DFT results

[HSE] In2SnI2Br2 (space group C2/m): theoretical least direct gap = 1.75 eV, theoretical band gap with spin-orbit coupling = 1.63 eV, theoretical least direct gap with spin-orbit coupling = 1.67 eV
[HSE] SnF4 (space group P21/c): theoretical least direct gap = 5.98 eV, theoretical band gap with spin-orbit coupling = 5.90 eV, theoretical least direct gap with spin-orbit coupling = 5.99 eV